Calculated properties

- Hf<sub>2</sub>ZrLiN [P4/mmm]: HSE cell volume V 87.19 Å³, number of formula units Z 1
- ScAl<sub>3</sub>Se<sub>4</sub>Te<sub>2</sub> [C2]: r²SCAN cell volume V 496.9 Å³, number of atoms in the cell 20
- AlIn3O6 [R3]: SevenNet-0 (machine-learned potential) cell volume V (hexagonal axes) 360.4 Å³, number of formula units Z 3, volume per atom 12.01 Å³
- NaHgAs [F-43m]: r2SCAN+rVV10 cell volume V (12 atoms) 278.3 Å³
- Cs<sub>2</sub>Pt<sub>3</sub>Se<sub>4</sub> [Fmmm]: r2SCAN+rVV10 cell volume V 1026 Å³, number of atoms in the cell 36, volume per atom 28.49 Å³
- C3H5ClN2S [P21/c]: HSE06+D3 cell volume V 593.8 Å³, number of formula units Z 4
- NaGdTiMoO<sub>6</sub> [P2<sub>1</sub>]: r2SCAN+U cell volume V 231.0 Å³, number of formula units Z 2
- Ga<sub>5</sub>N<sub>2</sub>SbAs<sub>2</sub> [P1]: GGA-PBEsol cell volume V (Z = 1) 181.4 Å³, volume per atom 18.14 Å³
- Tl<sub>4</sub>STe [P-1]: r²SCAN cell volume V 204.7 Å³, number of formula units Z 1
- Ba<sub>3</sub>ZrTi<sub>2</sub>O<sub>9</sub> [P-3m1]: GGA-PBEsol cell volume V 199.3 Å³, number of atoms in the cell 15, volume per atom 13.29 Å³
- Nb<sub>4</sub>FeIr<sub>3</sub> [I4/mmm]: HSE cell volume V (16 atoms) 244.7 Å³, volume per atom 15.29 Å³
- InGa<sub>4</sub>NAs<sub>4</sub> [R3m]: r²SCAN cell volume V (hexagonal axes) 636.0 Å³, number of atoms in the cell 30